| compound | symmetry | method | result |
|---|---|---|---|
| KCO₂F (potassium monofluorocarbonate) | #8 | HSE | cell volume 162.6 Å³; number of formula units Z 2 |
| MnO₆SnZn₂ | #146 | r²SCAN+U+rVV10 | cell volume (hexagonal axes, Z = 3) 308.4 Å³; volume per atom 10.28 Å³ |
| L12 Ir₃Nb | - | r²SCAN | cell volume 59.29 Å³; number of formula units Z 1 |
| wurtzite AlAs | P63mc | r²SCAN | cell volume 91.50 Å³; number of formula units Z 2; volume per atom 22.87 Å³ |
| RuSi₅Sn₁₈Zr₃₀ | #166 | r²SCAN | cell volume (hexagonal axes, Z = 3) 3452 Å³ |
| Tl3FeCl5 | I422 | r²SCAN+U+rVV10 | cell volume (Z = 4) 988.6 Å³; volume per atom 27.46 Å³ |
| Al8As7Sb | R3 | LDA | cell volume (hexagonal axes) 1018 Å³; number of formula units Z 3 |
| I₁₀ThTl₆ | #12 | r²SCAN+rVV10 | cell volume (34 atoms) 1518 Å³; volume per atom 44.66 Å³ |